First-principles data

compound	space group	method	result
RhSiS	P21/c, no. 14	r2SCAN	conventional cell volume 187.0 Å³; number of atoms in the cell 12; volume per atom 15.58 Å³
PtCdF6	P-31c, no. 163	PBEsol	conventional cell volume 221.8 Å³; number of atoms in the cell 16; volume per atom 13.86 Å³
FeTi	Pm-3m, no. 221	BEEF-vdW	conventional cell volume (Z = 1) 25.90 Å³
AlCo2LiO4	C2/m, no. 12	rigid-ion Morse (force field)	conventional cell volume (Z = 2) 138.0 Å³
InHg2AgSe2S2	P1, no. 1	PBEsol	conventional cell volume 421.4 Å³; number of formula units Z 2
Al4MoNb3	I4mm, no. 107	PBEsol	conventional cell volume (16 atoms) 263.8 Å³
V2ScLuO8	I-4m2, no. 119	r2SCAN	conventional cell volume 293.7 Å³; number of formula units Z 2
GeBi2S4	R-3m, no. 166	r²SCAN+rVV10	conventional cell volume (hexagonal axes, Z = 3) 509.9 Å³